When hexagonal YZnSi (P63/mmc) is calculated with r²SCAN+rVV10, the width of the hyperbolic range of photon energy is 0.00 eV, the chroma C* is 6, the lightness L* is 75, the redness a* is -3, the yellowness b* is 5 and the least plasma energy over polarisations is 3.93 eV. When monoclinic CuNiS4 (P21/c) is calculated with r2SCAN, the width of the hyperbolic range of photon energy is 0.00 eV, the chroma C* is 11, the lightness L* is 56, the redness a* is 5, the yellowness b* is -10 and the share of sunlight that a flat surface absorbs is 65 %. We ran r2SCAN on orthorhombic CaPdAg (Pnma) and found that its width of the hyperbolic range of photon energy is 0.00 eV, its chroma C* is 9, its lightness L* is 77, its redness a* is 4, its yellowness b* is 8 and its least plasma energy over polarisations is 3.27 eV. When cubic BaSn3 (Pm-3m) is calculated with r2SCAN, the width of the hyperbolic range of photon energy is 0.00 eV, the least plasma energy over polarisations is 4.42 eV and the contrast of the reflectance between polarisations at 532 nm is 0 points. We ran r2SCAN on tetragonal Na3SrNiGe (P4/nmm) and found that its width of the hyperbolic range of photon energy is 0.00 eV, its chroma C* is 14, its lightness L* is 85, its redness a* is 1, its yellowness b* is 14 and its least plasma energy over polarisations is 2.75 eV. We ran r2SCAN on tetragonal LuNiBN (P4/nmm) and found that its width of the hyperbolic range of photon energy is 0.00 eV, its least plasma energy over polarisations is 4.42 eV and its plasmonic quality −ε1/ε2 at 633 nm is 0.00. When orthorhombic MgZnAl (Amm2) is calculated with r2SCAN, the width of the hyperbolic range of photon energy is 0.00 eV, the chroma C* is 1, the lightness L* is 93, the redness a* is -1, the yellowness b* is 0.00 and the least plasma energy over polarisations is 4.81 eV. We ran r2SCAN on Nb2BN (Cmcm) and found that its width of the hyperbolic range of photon energy is 0.00 eV, its chroma C* is 3, its lightness L* is 74, its redness a* is 3, its yellowness b* is 1 and its least plasma energy over polarisations is 3.12 eV. We ran r2SCAN on rhombohedral KBa3Bi4O12 (R-3m) and found that its width of the hyperbolic range of photon energy is 0.00 eV, its least plasma energy over polarisations is 3.12 eV, its plasmonic quality −ε1/ε2 at 633 nm is 0.00, its ratio of the second-greatest to the greatest of the three principal plasma energies is 0.81 and its mean ε2 of the transitions between bands from 800 to 2500 nm is 3.5. When tetragonal ScSn2 (I41/amd) is calculated with r2SCAN, the width of the hyperbolic range of photon energy is 0.00 eV, the chroma C* is 3, the lightness L* is 81, the redness a* is 2, the yellowness b* is 3 and the least plasma energy over polarisations is 2.91 eV. When Li2Pt2Sn (P3m1) is calculated with r2SCAN, the width of the hyperbolic range of photon energy is 0.00 eV, the chroma C* is 6, the lightness L* is 84, the redness a* is -1, the yellowness b* is 6 and the least plasma energy over polarisations is 4.84 eV. When tetragonal Hf4CuP (P4/mcc) is calculated with r²SCAN+rVV10, the width of the hyperbolic range of photon energy is 0.00 eV, the chroma C* is 2, the lightness L* is 79, the redness a* is -1, the yellowness b* is 2 and the least plasma energy over polarisations is 2.83 eV. When Mg5Ga2Sn (P4/mmm) is calculated with r2SCAN, the width of the hyperbolic range of photon energy is 0.00 eV, the chroma C* is 2, the lightness L* is 89, the redness a* is 1, the yellowness b* is -1 and the least plasma energy over polarisations is 7.34 eV. We ran r²SCAN+rVV10 on tetragonal LiSnSb2 (P4/mmm) and found that its width of the hyperbolic range of photon energy is 0.30 eV, its chroma C* is 3, its lightness L* is 93, its redness a* is -2, its yellowness b* is -2 and its least plasma energy over polarisations is 6.23 eV. When heazlewoodite (nickel subsulfide) is calculated with r2SCAN, the width of the hyperbolic range of photon energy is 0.00 eV, the chroma C* is 5, the lightness L* is 81, the redness a* is -3, the yellowness b* is 5 and the least plasma energy over polarisations is 3.15 eV. We ran r2SCAN on cubic PaRu3C (Pm-3m) and found that its width of the hyperbolic range of photon energy is 0.00 eV, its chroma C* is 2, its lightness L* is 76, its redness a* is 0.00, its yellowness b* is -2 and its least plasma energy over polarisations is 3.92 eV. When trigonal SnSb (tin antimonide) (P-3m1) is calculated with r²SCAN+rVV10, the width of the hyperbolic range of photon energy is 0.00 eV, the chroma C* is 0.00, the lightness L* is 95, the redness a* is 0.00, the yellowness b* is 0.00 and the least plasma energy over polarisations is 5.33 eV. When orthorhombic BaTl4As2 (Cmmm) is calculated with r²SCAN+rVV10, the width of the hyperbolic range of photon energy is 0.00 eV, the chroma C* is 5, the lightness L* is 80, the redness a* is -4, the yellowness b* is 4 and the least plasma energy over polarisations is 3.06 eV. We ran r2SCAN on PdBi2 (I4/mmm) and found that its width of the hyperbolic range of photon energy is 0.00 eV, its chroma C* is 2, its lightness L* is 82, its redness a* is -1, its yellowness b* is -1 and its least plasma energy over polarisations is 5.44 eV. When ScPdGe (Pnma) is calculated with r2SCAN, the width of the hyperbolic range of photon energy is 0.00 eV, the chroma C* is 2, the lightness L* is 74, the redness a* is 1, the yellowness b* is 1 and the least plasma energy over polarisations is 2.61 eV. We ran r²SCAN+rVV10 on orthorhombic HfTe5 (hafnium pentatelluride) (Cmcm) and found that its width of the hyperbolic range of photon energy is 0.00 eV, its chroma C* is 9, its lightness L* is 71, its redness a* is 4, its yellowness b* is 9 and its share of sunlight that a flat surface absorbs is 53 %. We ran r²SCAN+rVV10 on C40 niobium disilicide and found that its width of the hyperbolic range of photon energy is 0.00 eV, its chroma C* is 3, its lightness L* is 77, its redness a* is -3, its yellowness b* is -1 and its least plasma energy over polarisations is 3.10 eV. We ran r2SCAN on ZrNi2P2 (I4/mmm) and found that its width of the hyperbolic range of photon energy is 0.00 eV, its chroma C* is 3, its lightness L* is 77, its redness a* is 0.00, its yellowness b* is 3 and its least plasma energy over polarisations is 3.94 eV. When CaPtP (P-6m2) is calculated with r2SCAN, the width of the hyperbolic range of photon energy is 0.84 eV, the chroma C* is 12, the lightness L* is 79, the redness a* is 0.00, the yellowness b* is 12 and the least plasma energy over polarisations is 2.30 eV.